Simulation summary

titanium nickel stannide (space group #62) by r²SCAN → real part of the dielectric function at 633 nm 2.8, imaginary part of the dielectric function at 633 nm 18
Ti₃Co₂Au₃ (space group #189), at 4 GPa by r²SCAN → unit-cell parameter a 6.794 Å, cell length c 2.924 Å, mass density 12.11 g cm⁻³, average nearest-neighbour interatomic distance 2.561 Å, shortest bond length from Co to its first coordination sphere 2.507 Å, longest Co bond length in the first coordination shell 2.924 Å
VSiF₆ (space group #148) by r2SCAN+U → rms vibrational amplitude of vanadium along a single axis at T = 0 K 0.041 Å, rms vibrational amplitude of silicon along a single axis at T = 0 K 0.042 Å, rms vibrational amplitude of fluorine along a single axis at T = 0 K 0.060 Å
Pt₅Te₆ (space group #166) by r2SCAN+D4 → calculated energy band gap 0.00 eV
bixbyite In2O3 (space group Ia-3), Sn on In's site next to interstitial O by PBE0 → E_bind (isolated defects minus complex) for Sn_In⁺¹ + Oᵢ⁰ ⇌ (Sn_In-Oᵢ)⁺¹ 0.07 eV, E_bind (isolated defects minus complex) for Sn_In⁺¹ + Oᵢ⁻² ⇌ (Sn_In-Oᵢ)⁻¹ 0.88 eV
Ca2ScF7 (space group P21/c) by r²SCAN → mean atomic volume 12.1 Å^3/atom
lanthanum orthoniobate (space group #36) by r²SCAN → n (E ∥ a) 2.296, refractive index n_b (E ∥ b) 2.213, refractive index n_c (E ∥ c) 2.202 [observed: LaNbO4 (C2/c): refractive index 2.087 (at 589 nm, least principal value), refractive index 2.105 (at 589 nm, middle principal value)]
MgSn₅Te₆ (space group #12) by r2SCAN+rVV10 (remark: without LO-TO splitting) → top zone-centre optical mode 171 1/cm
BiTiBO₅ (space group #15) by r²SCAN → E_hull 92 meV per atom, atomization energy per atom 5.82 eV/atom, mass density 6.68 g cm⁻³, ΔH_f (incl. SOC) -2.336 eV/atom
Sn₄S₅ (space group #87) by r2SCAN+rVV10 (remark: metallic, and in good metals electrons carry most of the heat) → Pugh's ductility index (B/G) 2.43, longitudinal sound velocity 4.15 km/s, transverse sound velocity 2.14 km/s, average speed of sound 2.40 km/s, T_Debye 247 K, κ_L,min 0.56 W/(m K)
Y₃CuO₆ (space group #2), interstitial O, in equilibrium with the phases into which the crystal would decompose by r2SCAN with HSE06 band edges (remark: further charges may be stable) → E_form (E_F at midgap) 0.95 eV
Lu2Ge3O9 (space group P213), compare: mixture by RPBE → RPBE band gap 3.69 eV
HfRhSn (space group P-62m) by r²SCAN → Hf 5d PDOS per atom integrated over occupied states 2.9, barycentre of the filled part of the Hf 5d band referenced to the Fermi energy -2.97 eV, Rh 4d PDOS per atom integrated over occupied states 8.4, barycentre of the filled part of the Rh 4d band referenced to the Fermi energy -3.24 eV, Sn 5s PDOS per atom integrated over occupied states 1.3, barycentre of the filled part of the Sn 5s band referenced to the Fermi energy -8.75 eV
BaAl2Ge2 (space group I4/mmm) by r²SCAN → 5d-projected local density of states at the Fermi level per eV per barium atom 0.13, 3p-projected local density of states at the Fermi level per eV per aluminum atom 0.15, 4s-projected local density of states at the Fermi level per eV per germanium atom 0.050, 4p-projected local density of states at the Fermi level per eV per germanium atom 0.29
La₄Ti₃O₁₂(0001) slab (space group #148), La termination above 3 O, from the bulk band edges by r²SCAN → surface ionization energy 5.48 eV
Sr2RhAg (space group P4/mmm) by r²SCAN → Im ε_inter at ħω = 3 eV 4.7, Im ε_inter at ħω = 5 eV 4.3
tungsten(V) oxytribromide (space group #12), +2% uniaxial strain along [100], other dimensions held by rVV10 → mean density of states in a window of roughly ±0.2 eV centred on E_F 0.981 states/eV per atom
devitrite (Na₂Ca₃Si₆O₁₆), Mg-for-Na substitution, site 2i at 0.1 0.37 0.02, in the growth that favours it most by r2SCAN with HSE06 band edges (remark: further charges may be stable) → E_form (E_F at midgap) -0.50 eV
Cu₂(PO₄)F (space group #15), at 300 K by r²SCAN → κ_lat 1.4 W/(m K), κ_lat without phonon-isotope scattering 1.4 W/(m K), lattice thermal conductivity at a grain size of 100 nm 1.4 W/(m K), phonon thermal diffusivity 0.52 mm²/s, C_V 2.76 MJ/(m³ K)
KAgP₂O₆ (space group #14) by r²SCAN → RMS atomic displacement (P, a axis, 298 K) 0.118 Å, RMS atomic displacement (P, b axis, 298 K) 0.111 Å, rms displacement of P along c at 298 K 0.109 Å, RMS atomic displacement (O, a axis, 298 K) 0.144 Å, RMS atomic displacement (O, b axis, 298 K) 0.139 Å, rms displacement of O along c at 298 K 0.139 Å
FePt₂O₆ (space group #162), at 600 K by r²SCAN → median free path ℓ of the phonons that carry heat 11 nm, κ-weighted median phonon speed 2.4 km/s, κ-weighted median phonon relaxation time 4.3 ps
Zr4Ru7As6 (space group Im-3m) by r²SCAN → 400–700 nm absorption cross section per volume of a sphere in water in the small-particle limit 7.2 μm²/μm³, 700–1350 nm absorption cross section per volume of a sphere in water in the small-particle limit 3.2 μm²/μm³
FeCo3Pd3 (space group Imm2), (100) surface, 4.0 Å film by PET-OMat-S (machine-learned potential) → surface energy σ 1.89 J m-2
Ca₂SnSb₄ (space group #115) by r2SCAN+rVV10 → 3d-projected local density of states at the Fermi level per eV per calcium atom 0.27, 5s-projected local density of states at the Fermi level per eV per tin atom 0.20, 5p-projected local density of states at the Fermi level per eV per tin atom 0.048, 5s-projected local density of states at the Fermi level per eV per antimony atom 0.013, 5p-projected local density of states at the Fermi level per eV per antimony atom 0.31